DFT results

- Mg3 N4 Sr1 Ti1 (#88): r2SCAN energy above hull 0.0 meV/atom, cohesive energy 4.68 eV/atom, density 3.65 g/cm³